According to r2SCAN, NiPRh (space group P-62m) has a Drude plasma energy ħΩ_p of 3.03 eV, a r.m.s. Fermi speed of 3.11 ×10⁵ m/s, a ρλ of 18.2 ×10⁻¹⁶ Ω m², a lowest Drude plasma frequency of 2.90 eV, a largest principal plasma frequency of 3.10 eV and a product of resistivity and electron mean free path along the most favourable axis of 18.0 ×10⁻¹⁶ Ω m².

At the r2SCAN level, Hf3TiCr8 (space group P3m1) shows a Drude plasma energy ħΩ_p of 2.57 eV, a r.m.s. Fermi speed of 2.66 ×10⁵ m/s, a ρλ of 20.6 ×10⁻¹⁶ Ω m², a lowest Drude plasma frequency of 2.43 eV, a largest principal plasma frequency of 2.83 eV and a product of resistivity and electron mean free path along the most favourable axis of 18.8 ×10⁻¹⁶ Ω m².

According to r2SCAN, Ga3RuSc2 (space group R-3m) has a Drude plasma energy ħΩ_p of 4.01 eV, a r.m.s. Fermi speed of 4.12 ×10⁵ m/s, a ρλ of 13.3 ×10⁻¹⁶ Ω m², a lowest Drude plasma frequency of 3.62 eV, a largest principal plasma frequency of 4.19 eV and a product of resistivity and electron mean free path along the most favourable axis of 12.6 ×10⁻¹⁶ Ω m².

According to r2SCAN, Ag2AlBa8 (space group Cm) has a Drude plasma energy ħΩ_p of 1.05 eV, a r.m.s. Fermi speed of 1.52 ×10⁵ m/s, a ρλ of 73.8 ×10⁻¹⁶ Ω m², a lowest Drude plasma frequency of 0.96 eV, a largest principal plasma frequency of 1.10 eV and a product of resistivity and electron mean free path along the most favourable axis of 67.6 ×10⁻¹⁶ Ω m².

According to r2SCAN, MgPd2Sc (space group P4/mmm) has a Drude plasma energy ħΩ_p of 6.27 eV, a r.m.s. Fermi speed of 7.73 ×10⁵ m/s, a ρλ of 10.0 ×10⁻¹⁶ Ω m², a lowest Drude plasma frequency of 6.06 eV, a largest principal plasma frequency of 6.65 eV and a product of resistivity and electron mean free path along the most favourable axis of 8.49 ×10⁻¹⁶ Ω m².

At the r2SCAN level, Ba2In3Sn (space group Cm) shows a Drude plasma energy ħΩ_p of 2.29 eV, a r.m.s. Fermi speed of 4.23 ×10⁵ m/s, a ρλ of 41.3 ×10⁻¹⁶ Ω m², a lowest Drude plasma frequency of 1.85 eV, a largest principal plasma frequency of 2.59 eV and a product of resistivity and electron mean free path along the most favourable axis of 33.3 ×10⁻¹⁶ Ω m².

According to r2SCAN, Ti2VGaC (space group P4/mmm) has a Drude plasma energy ħΩ_p of 1.17 eV, a r.m.s. Fermi speed of 1.74 ×10⁵ m/s, a ρλ of 65.8 ×10⁻¹⁶ Ω m², a lowest Drude plasma frequency of 1.09 eV, a largest principal plasma frequency of 1.32 eV and a product of resistivity and electron mean free path along the most favourable axis of 49.8 ×10⁻¹⁶ Ω m².

At the r2SCAN level, RhZnZr4 (space group P4/mmm) shows a Drude plasma energy ħΩ_p of 3.78 eV, a r.m.s. Fermi speed of 4.04 ×10⁵ m/s, a ρλ of 14.9 ×10⁻¹⁶ Ω m², a lowest Drude plasma frequency of 2.97 eV, a largest principal plasma frequency of 4.12 eV and a product of resistivity and electron mean free path along the most favourable axis of 12.6 ×10⁻¹⁶ Ω m².